{"compound": "Ti2Nb3Al2Si2", "space_group": "Pnma, #62", "method": "r²SCAN", "net moment [μB/formula unit]": 0.00}
{"compound": "AuTaS2", "space_group": "P-6m2, #187", "method": "r²SCAN", "net moment [μB/formula unit]": 0.00}
{"compound": "YTiFe4", "space_group": "F-43m, #216", "method": "PBE", "remark": "doubtful", "net moment [μB/formula unit]": 5.72}
{"compound": "NaPdZr2F11", "space_group": "C2/m, #12", "method": "r²SCAN", "net moment [μB/formula unit]": 0.00}